Simulation summary

orthorhombic SrYAgSe2S (Cmcm), temp. 300 K / r2SCAN meta-GGA / lattice thermal conductivity (a): 2.2 W/(m K) / lattice thermal conductivity (b): 1.1 W/(m K) / lattice thermal conductivity (c): 1.4 W/(m K)
monoclinic Na3FeS3 (sodium iron sulfide) (P2_1/c), temp. 300 K / r2SCAN meta-GGA / lattice thermal conductivity: 0.89 W/(m K) / isotopically pure lattice thermal conductivity: 0.89 W/(m K) / lattice thermal conductivity in 100 nm grains: 0.80 W/(m K) / lattice thermal diffusivity: 0.50 mm²/s / isochoric heat capacity: 1.76 MJ/(m³ K) / heat capacity weighted anharmonic linewidth percent of frequency: 4.7
CdGe2O5 (P-1), at 600 K / r2SCAN meta-GGA / lattice thermal conductivity: 2.3 W/(m K) / isotopically pure lattice thermal conductivity: 2.3 W/(m K) / lattice thermal conductivity in 100 nm grains: 2.0 W/(m K) / lattice thermal diffusivity: 0.67 mm²/s / isochoric heat capacity: 3.36 MJ/(m³ K) / heat capacity weighted anharmonic linewidth percent of frequency: 5.2
orthorhombic MoCr2Si6 (molybdenum chromium silicide) (C222), temp. 600 K / r2SCAN meta-GGA / lattice thermal conductivity (a): 8.3 W/(m K) / lattice thermal conductivity (b): 8.8 W/(m K) / lattice thermal conductivity (c): 10 W/(m K)
Na3Ca3AlP4 (P63mc), at 300 K / r2SCAN meta-GGA / lattice thermal conductivity (a): 1.8 W/(m K) / lattice thermal conductivity (b): 1.8 W/(m K) / lattice thermal conductivity (c): 2.1 W/(m K)
hexagonal La3AuGeSe7 (P6_3), temp. 300 K / r2SCAN+rVV10 / lattice thermal conductivity: 1.5 W/(m K) / isotopically pure lattice thermal conductivity: 1.5 W/(m K) / lattice thermal conductivity in 100 nm grains: 1.0 W/(m K) / lattice thermal diffusivity: 0.98 mm²/s / isochoric heat capacity: 1.54 MJ/(m³ K) / heat capacity weighted anharmonic linewidth percent of frequency: 1.4
rhombohedral KLi3B4O8 (R-3), temp. 600 K / r2SCAN meta-GGA / lattice thermal conductivity (a): 1.6 W/(m K) / lattice thermal conductivity (b): 1.6 W/(m K) / lattice thermal conductivity (c): 1.4 W/(m K)
tetragonal BaLaCuO2(BO3) (P4bm), temp. 300 K / r2SCAN meta-GGA / lattice thermal conductivity (a): 3.0 W/(m K) / lattice thermal conductivity (b): 3.0 W/(m K) / lattice thermal conductivity (c): 1.4 W/(m K)